Task: estimate the DFT-PBEsol result for Zr3Hf2N5 in C2/m.
Answer: conventional cell volume 232.3 Å³, number of formula units Z 2 and volume per atom 11.62 Å³

Q: What does PET-OMAD-S (machine-learned potential) give for Ta2V3Cu in R-3m?
A: The conventional cell volume (hexagonal axes, Z = 3) is 255.2 Å³.

Q: What does AM05 give for ferroelectric LiNbO3 in R3c?
A: The conventional cell volume (hexagonal axes, Z = 6) is 317.7 Å³ and the volume per atom is 10.59 Å³.

Task: estimate the DFT-r2SCAN result for HgCdTe2 in Pmc2_1.
Answer: conventional cell volume 283.6 Å³ and number of atoms in the cell 8

Q: What does DFT-r2SCAN give for Ba2Ag in I4/mmm?
A: The conventional cell volume (Z = 2) is 262.4 Å³.

Q: What does CHGNet 0.3.0 (machine-learned potential) give for TiZrMg2O6 in R3?
A: The conventional cell volume (hexagonal axes) is 670.0 Å³ and the number of formula units Z is 6.

Task: estimate the rSCAN result for cubic Na3SbS4.
Answer: conventional cell volume (Z = 2) 368.4 Å³

Task: estimate the GFN1-xTB (tight binding) result for Bi4TeSeS in P2_1/m (remark: doubtful: it relaxed to a cell whose proportions differ from the given one's by over 8%).
Answer: conventional cell volume 388.5 Å³, number of atoms in the cell 14 and volume per atom 27.75 Å³